Computed values

- trigonal Nd₂O₂Se in P-3m1, #164: DFT-PBE (remark: 4f moments left out) net magnetic moment 0.00 μB/formula unit
- CuZn2InS4 in I-4: DFT-r2SCAN net magnetic moment 0.00 μB/formula unit